Computed values

compound & space group & system & method & remark & result \\
\hline
copper(II) sulfide (CuS) & P3m1, #156 & - & WC & - & density of states within about 0.4 eV of the Fermi level 0.777 states/eV per atom \\
Sr2SnIrO6 & P2_1/c, #14 & - & r²SCAN and HSE06 & - & strongest infrared line 601 cm-1; strongest infrared line's intensity 1754 km/mol; total infrared intensity 8854 km/mol; highest polar longitudinal frequency 739 cm-1 \\
NbMo6Cr & Amm2 & - & DFT-r2SCAN & - & elastic constant (C11) 385 GPa; elastic constant (C12) 205 GPa; elastic constant (C13) 139 GPa; elastic constant (C22) 391 GPa; elastic constant (C23) 136 GPa; elastic constant (C33) 454 GPa \\
ZrNbFe3Co & R3m, #160 & - & PET-OMat-S (machine-learned potential) & - & volume 13.7 Å³ per atom \\
W2MoSe2S4 & P-6m2 & Se vacancy, in the growth that favours it most & r²SCAN+rVV10 with HSE06 band edges & - & formation energy with Fermi level in mid gap 1.54 eV \\
Mg5Hf9N14 & C2/m, #12 & - & DFT-r2SCAN & - & density 10.15 g/cm³; energy above competing phases 26 meV/atom; cohesive energy 6.48 eV/atom; states at Fermi level 0.17 per eV per atom \\
film of orthorhombic Hf3AlN (001) on tetragonal InGaP2 (112) [zincblende (110)] & - & - & r²SCAN+rVV10 & this method failed a lab check: work of separation & work of separation 2.20 J/m² \\
germanium dioxide (GeO2) & C2/m, #12 & +1% uniaxial strain along [001] & DFT-HSE06 & - & longest distance from O to its first shell of neighbours 1.746 Å; mean transverse strain -0.360 % \\
NiMnTeS & R3m & - & r²SCAN+rVV10 & - & exfoliation energy 24.2 meV/Å²; exfoliation energy 79 meV/atom; layer states at Fermi level 0.39 per eV per atom; layer step in vacuum level 0.63 eV; layer net moment 3.5 μB per formula unit \\
MgZn3O4 & Cm, #8 & electron transport & r²SCAN + SOC & - & Seebeck coefficient at 600 K (doping 1e+18 per cm³) -407 μV/K; Seebeck coefficient at 600 K (doping 1e+19 per cm³) -217 μV/K; Seebeck coefficient at 600 K (doping 1e+20 per cm³) -74 μV/K \\
Sr2AuP & R-3m, #166 & - & r²SCAN+rVV10 & - & theoretical least direct gap 0.62 eV; theoretical band gap with spin-orbit coupling 0.45 eV \\
La7YNb24O72 & Cm, #8 & - & DFT-r2SCAN & - & density 5.06 g/cm³; energy above competing phases 31 meV/atom; cohesive energy 6.87 eV/atom \\
Pd6SnTeS & I4mm, #107 & - & DFT-r2SCAN & - & quadrupole coupling size (S) 3.83 MHz; highest NQR line (S) 1.91 MHz \\
rutile tungsten dioxide & - & - & DFT-PBEsol & - & density of states within about 0.4 eV of the Fermi level 0.312 states/eV per atom; shear modulus (Hill average) 156.6 GPa; Young's modulus (Hill average) 402.8 GPa; elastic constant C11 455.8 GPa; elastic constant C12 347.4 GPa; elastic constant C13 171.1 GPa \\
LaAlSeS & Pm & -0.8% biaxial strain in the (001) plane & HISS & - & theoretical smallest direct gap 1.663 eV; energy relative to the unstrained cell 1.277 meV/atom; mean in-plane stress, positive in tension -1.081 GPa \\
Li3Zr16Zn29 & R32, #155 & - & DFT-r2SCAN & - & largest atomic moment 0.72 μB; magnetisation 0.26 T; size of the spin polarisation at Fermi level 9 %; lead of parallel spins over the best other order 20 meV per magnetic atom \\